Computed values

According to DFT-r2SCAN, monoclinic Bi₂IrMg₈ [C2/m] has a cell volume (22 atoms) of 500.5 Å³.
According to DFT-PBEsol, monoclinic C₄TaTiW₂ [C2/m] has a unit cell volume of 165.4 Å³ and a number of atoms in the cell of 16.
According to DFT-PBEsol, BiTaO4 [Pmn21] has a cell volume of 167.4 Å³, a number of atoms in the cell of 12 and a volume per atom of 13.95 Å³.
According to HSEsol, hexagonal CsS₃Ta [P6₃/mmc] has a cell volume V (Z = 2) of 270.8 Å³ and a volume per atom of 27.08 Å³.
According to DFT-r2SCAN, trigonal AlBa₂Li₆ [P3̄m1] has a unit cell volume of 275.5 Å³ and a number of formula units Z of 1.
According to r2SCAN+rVV10, triclinic C₂H₁₆N₄O₁₈P₂U₂ [P1̄] has a unit cell volume (Z = 1) of 446.6 Å³.
According to r2SCAN+U, orthorhombic B₃Cr₂O₈ [I2₁2₁2₁] has a unit-cell volume (Z = 4) of 405.1 Å³.
According to r2SCAN+U, rhombohedral BiFeO₆SrTi [R3] has a unit cell volume (hexagonal axes) of 367.5 Å³ and a number of atoms in the cell of 30.